AgAuY<sub>2</sub> in Fm-3m, cubic was studied in r2SCAN+SOC, where its volume equals 23.2 Å³/atom.

YbTaRu2 in P4/mmm was studied in r2SCAN, where its states at the Fermi level equals 1.10 per eV per atom.

BaBr<sub>6</sub>Ir in R-3m, rhombohedral was studied in r2SCAN (remark: without LO-TO splitting), where its highest zone-center phonon equals 225 cm-1.

Within r2SCAN, Ge<sub>4</sub>Ni<sub>2</sub>Zr<sub>3</sub> in C2/m, monoclinic is found to have a field gradient Vzz (Ni) of 2.36 ×10²¹ V/m², a field gradient's asymmetry (Ni) of 0.22, a quadrupole coupling size (Ni) of 9.23 MHz and a highest NQR line (Ni) of 4.65 MHz.

the CdSiAs<sub>2</sub> (110) [I-42d]/MgGeP<sub>2</sub> (110) [I-42d] heterojunction was studied in r2SCAN+rVV10 (remark: not checked against measurements), where its valence offset (film less substrate) equals 0.54 eV and its conduction offset (film less substrate) equals -0.03 eV.

The (10-10) surface plane of In<sub>7</sub>P<sub>8</sub>Tl in P3m1, trigonal was studied in the study of adsorption in HSE06 (starting from r2SCAN+rVV10's structures), where its adsorption energy of O by HSE06 equals 1.03 eV.

zinc-blende CuO ([110] axis strained uniaxially by +1.2%) was studied in LDA, where its lowest optical phonon at the zone centre (negative if imaginary) equals 378.2 cm⁻¹.

Br<sub>3</sub>La<sub>5</sub>O<sub>10</sub>Te<sub>2</sub> in C2/m, monoclinic was studied in HSE06, where its calculated least direct gap equals 4.74 eV, its calculated band gap with spin-orbit coupling equals 4.65 eV and its calculated least direct gap with spin-orbit coupling equals 4.67 eV.